* PbCl2-type thorium disulfide: PBE0 conventional cell volume 267.8 Å³, number of formula units Z 4
* ordered NiGe0.125Si0.875 [Pm]: MACE-MPA-0 (machine-learned potential) unit cell volume (16 atoms) 196.4 Å³, volume per atom 12.27 Å³
* AlB2-type NbB2 [P6/mmm]: PET-OMAD-S (machine-learned potential) volume of the unit cell 27.33 Å³, number of atoms in the cell 3
* antiperovskite Mn3ZnC [Pm-3m]: DFT (PBE) unit cell volume (5 atoms) 57.75 Å³
* CdI2-type titanium ditelluride: r2SCAN+D3(BJ) unit-cell volume (Z = 1) 80.91 Å³
* ordered Ta0.25Nb0.75As0.5P0.5 [Cm]: PET-OMat-S+D3(BJ) (machine-learned potential) unit cell volume 262.3 Å³, number of atoms in the cell 16
* molybdenum carbide Mo7C2 [Cmc21]: r2SCAN meta-GGA unit cell volume (Z = 4) 489.6 Å³
* cadmium gallate spinel: r2SCAN meta-GGA unit cell volume (Z = 8) 639.0 Å³
* hafnium titanium germanide HfTi3Ge2 [P-3m1]: MS-B86bl unit cell volume 198.7 Å³, number of formula units Z 2
* K4NiCo2O6 [C2/m]: PBE+U volume of the unit cell (Z = 2) 449.5 Å³
* hafnium zirconium oxide Hf2ZrO6 [C2/m]: r2SCAN0 unit cell volume (Z = 8) 1040 Å³
* CuInTe2 [R3m]: PET-MAD-S 1.6 (machine-learned potential) unit-cell volume (hexagonal axes, 12 atoms) 361.7 Å³, volume per atom 30.14 Å³
* Ga2Al3Bi5 [I-4m2]: r2SCAN meta-GGA volume of the conventional unit cell 644.2 Å³, number of formula units Z 2
* strontium rhodium ruthenium oxide Sr2RhRuO8 [P1]: r2SCAN meta-GGA unit cell volume (12 atoms) 174.0 Å³
* ordered Ba0.5Sr0.5TiO3 [I4mm]: DFT (PBEsol) unit cell volume (20 atoms) 245.0 Å³
* mercury zirconium sulfide HgZrS3 [R-3c]: DFT-LDA unit cell volume (hexagonal axes, Z = 6) 646.3 Å³, volume per atom 21.54 Å³